DFT results

According to DFT-r2SCAN, ZnInGa₄ (C2/m) has a free-carrier plasma frequency of 6.81 eV, a square root of the mean-square Fermi velocity of 9.90 ×10⁵ m/s, a ρ0 × λ of 11.2 ×10⁻¹⁶ Ω m², an ωp,min of 6.02 eV, a largest intraband plasma frequency of 7.94 eV and a ρ × λ (best axis) of 8.68 ×10⁻¹⁶ Ω m². At the r2SCAN with HSE06 band edges level, Au at the La position in A-type La₂O₃ (in the growth limit that most favours this defect) (remark: further charges may be stable) shows a ΔEf(q = 0) with the Fermi energy at the VBM of 1.82 eV, a ΔEf(q = -1) with the Fermi energy at the VBM of 4.55 eV, a ΔEf(q = -2) with the Fermi energy at the VBM of 6.35 eV and a ΔEf(q = -3) with the Fermi energy at the VBM of 11.12 eV.